Calculated properties

crystal  space group  case  theory  Sommerfeld coefficient γ [mJ/(mol K²)]
Ir₂PtCo₃  P4/mmm  -  PBEsol+DMFT  46.632
SrRuP  P4/nmm  (001) in-plane biaxial strain of -1.6%  PBEsol+DMFT  4.206
MoAs  P-6m2  -  PBEsol+DMFT  2.348
CoNi₂Al  P4/mmm  -  PBEsol+DMFT  32.788